DFT results

Calculations on CrNi3Pt12 (P4/mmm) with r2SCAN meta-GGA yield a ΔE_hull of 9 meV atom⁻¹, a crystal binding energy relative to isolated atoms of 5.50 eV per atom, an electronic density of states at the Fermi level N(E_F) of 1.29 per eV per atom, a band value of the electronic specific heat coefficient of 48.6 mJ/(mol K²), a D_calc of 18.5 g/cm³ and a spin-orbit-corrected formation energy per atom of -0.144 eV per atom.
With r2SCAN meta-GGA, we obtain for monoclinic CoTi₂Te₄ (C2/m) a ΔE_hull of 71 meV atom⁻¹, a crystal binding energy relative to isolated atoms of 3.95 eV per atom, an electronic density of states at the Fermi level N(E_F) of 0.54 per eV per atom, a band value of the electronic specific heat coefficient of 8.89 mJ/(mol K²), a D_calc of 6.64 g/cm³ and a spin-orbit-corrected formation energy per atom of -0.630 eV per atom.
Calculations on rhombohedral MgTi₃Rh₄ (R3̄m) with r2SCAN meta-GGA yield a ΔE_hull of 22 meV atom⁻¹, a crystal binding energy relative to isolated atoms of 5.49 eV per atom, an electronic density of states at the Fermi level N(E_F) of 1.14 per eV per atom, a band value of the electronic specific heat coefficient of 21.44 mJ/(mol K²) and a D_calc of 8.17 g/cm³.
With r2SCAN meta-GGA, we obtain for In6AsO12 (R-3) a ΔE_hull of 85 meV atom⁻¹, a crystal binding energy relative to isolated atoms of 4.34 eV per atom, an electronic density of states at the Fermi level N(E_F) of 0.47 per eV per atom, a band value of the electronic specific heat coefficient of 21.3 mJ/(mol K²) and a D_calc of 6.99 g/cm³.
With r2SCAN meta-GGA, we obtain for hexagonal YMn₆Sn₄Ge₂ (P6/mmm) a ΔE_hull of 11 meV atom⁻¹, a crystal binding energy relative to isolated atoms of 3.65 eV per atom, an electronic density of states at the Fermi level N(E_F) of 0.52 per eV per atom, a band value of the electronic specific heat coefficient of 16.0 mJ/(mol K²), a D_calc of 7.41 g/cm³ and a spin-orbit-corrected formation energy per atom of -0.246 eV per atom.
With r2SCAN+rVV10, we obtain for tetragonal Y₅Te₄S (I4/mmm) a ΔE_hull of 66 meV atom⁻¹, a crystal binding energy relative to isolated atoms of 5.15 eV per atom, an electronic density of states at the Fermi level N(E_F) of 0.40 per eV per atom, a band value of the electronic specific heat coefficient of 9.4 mJ/(mol K²), a D_calc of 5.97 g/cm³ and a spin-orbit-corrected formation energy per atom of -1.667 eV per atom.
With r2SCAN meta-GGA, we obtain for tetragonal Nb₂MoSn (P4₂/mmc) a ΔE_hull of 0.0 meV atom⁻¹, a crystal binding energy relative to isolated atoms of 5.63 eV per atom, an electronic density of states at the Fermi level N(E_F) of 0.46 per eV per atom, a band value of the electronic specific heat coefficient of 4.36 mJ/(mol K²), a D_calc of 9.32 g/cm³ and a spin-orbit-corrected formation energy per atom of -0.187 eV per atom.
Measurements on HoH2 (Fm-3m) find a density of 8.04 g/cm³ (fluorite). Calculations on HoH2 (Fm-3m) with r2SCAN meta-GGA yield a ΔE_hull of 0.0 meV atom⁻¹, an electronic density of states at the Fermi level N(E_F) of 0.20 per eV per atom, a band value of the electronic specific heat coefficient of 1.44 mJ/(mol K²) and a D_calc of 8.17 g/cm³.